DFT results

We ran DFT (r2SCAN) on the (010) surface of Cs2NiPo2 (space group Immm) (4.2 Å film) and found that its surface ionization energy is 3.36 eV.

When SrRh2Sn (space group P63/mmc) is calculated with DFT (r2SCAN), the states at Fermi level with spin-orbit coupling is 0.35 per eV per atom.

We ran DFT (r2SCAN) on Sr2Ag4GaAl3 (space group P-4m2) and found that its volume is 22.0 Å³/atom.

We ran r²SCAN+rVV10 with HSE06 band edges on an O atom occupying a Sb lattice site in Ba2AgSb (space group Fm-3m) and found that its unpaired electrons (charge +1) is 0.00 and its unpaired electrons (charge 0) is 1.

We ran HSE12s on Au6InAl (space group P4/mmm) and found that its density of states within about 0.2 eV of the Fermi level is 0.286 states/eV per atom.

We ran DFT (r2SCAN) on La2Cu3Al5 (space group Ibam) and found that its field gradient Vzz (La) is 6.52 ×10²¹ V/m², its field gradient's asymmetry (La) is 0.00, its quadrupole coupling size (La) is 32.5 MHz and its highest NQR line (La) is 6.96 MHz.

When zinc-blende MgSe (+1% (110) biaxial strain) is calculated with DD-r²SCANH, the calculated band gap is 4.34 eV. In experiments on unstrained MgSe (zincblende, F-43m), the band gap is 4.0 eV.

When fluorite-type PrH2(110)/trigonal HfS2(0001) is calculated with r²SCAN+rVV10, the shortest distance across is 2.82 Å and the interface dipole is -3.35 eV.

When CrNbF6 (space group P-1) is calculated with r²SCAN+U, the energy above hull is 30 meV/atom and the density is 3.72 g/cm³.

When a-C65B25N10 (density 2.802 g/cm³) is calculated with r²SCAN+rVV10 (remark: a learned potential made the glass), the harmonic heat capacity (100 K) is 0.0991 J/(g K), the harmonic heat capacity (150 K) is 0.246 J/(g K), the harmonic heat capacity (200 K) is 0.424 J/(g K), the harmonic heat capacity (250 K) is 0.609 J/(g K), the harmonic heat capacity (300 K) is 0.786 J/(g K) and the harmonic heat capacity (400 K) is 1.09 J/(g K).

We ran r²SCAN+rVV10 on Mg2NiZn3 (space group R-3m) and found that its bulk modulus is 96 GPa.

We ran DFT (r2SCAN) on Pd4Ag4Au (space group I4/mmm) and found that its formation energy is -0.09 eV/atom.

When Sn2SeTe (space group Pmc21) is calculated with DFT (r2SCAN), the density is 5.890 g/cm³, the mean distance to the nearest neighbour is 2.804 Å, the lattice constant a is 4.270 Å, the lattice constant b is 4.858 Å, the lattice constant c is 12.07 Å and the mean distance from Se to its 3 nearest neighbours is 2.774 Å.

We ran DFT (r2SCAN) on Mg2Ni3Sn (space group P63/mmc) and found that its mean Bader basin volume (Mg) is 6.0 Å³, its mean Bader basin volume (Ni) is 18.2 Å³ and its mean Bader basin volume (Sn) is 22.6 Å³.

We ran r²SCAN+rVV10 on monoclinic NbSb2(20-1)/monoclinic HfZrO4(001) [ferroelectric hafnia (100)] and found that its shortest distance across is 2.11 Å and its interface dipole is 0.27 eV.

When MnSc2S4 (space group Fd-3m) is calculated with DFT (r2SCAN), the net magnetic moment is 0.00 μB/atom.

When Li2CaPaS4 (space group I-4m2) is calculated with DFT (r2SCAN), the mean Bader basin volume (Li) is 4.1 Å³, the mean Bader basin volume (Ca) is 12.8 Å³, the mean Bader basin volume (Pa) is 19.9 Å³ and the mean Bader basin volume (S) is 32.5 Å³.

When Y2CN2O2 (space group P-3m1) is calculated with TM, the formation energy is -2.26 eV/atom.

We ran DFT (r2SCAN) on Ni5CuZn4 (space group P4/mmm) and found that its resistivity times mean free path along worst axis is 16.7 ×10⁻¹⁶ Ω m².

We ran DFT (r2SCAN) on EuNb8O14 (space group Pbam) and found that its magnetisation is 0.29 T and its spin polarisation at Fermi level is 64 %.

We ran DFT (r2SCAN) on SnMgTe2 (space group P3m1) (remark: doubtful: it includes the strain energy of another functional's geometry) and found that its formation energy is -0.52 eV/atom.

We ran r²SCAN+U+rVV10 on K3CrBr6 (space group P21/c) and found that its calculated least direct gap is 2.44 eV.

When SrB2S3O13 (space group Pnma) is calculated with DFT (r2SCAN), the field gradient Vzz (Sr) is 0.97 ×10²¹ V/m², the field gradient's asymmetry (Sr) is 0.38, the quadrupole coupling size (Sr) is 7.13 MHz, the highest NQR line (Sr) is 1.17 MHz, the field gradient Vzz (B) is -0.70 ×10²¹ V/m² and the field gradient's asymmetry (B) is 0.31.

We ran MACE-MPA-0 (machine-learned potential) on Ta5ZrC3 (space group P3m1) (remark: without LO-TO splitting) and found that its highest zone-center phonon frequency is 560 cm-1.